Computed values

formula & space group & functional & theoretical absorption onset relative to the band gap [eV] & direct-transition absorption onset at α = 10 × 10⁴ cm⁻¹ [eV] & direct-transition absorption coefficient α(589 nm) [per μm] & ideal solar cell efficiency η (thickness L = 0.5 μm, direct absorption) [%] \\
\hline
SnP$_{3}$O$_{9}$ & P$\bar{6}$c2 & r²SCAN shifted to the HSE06 gap & 0.04 & 1.40 & 0.00 & 16.7 \\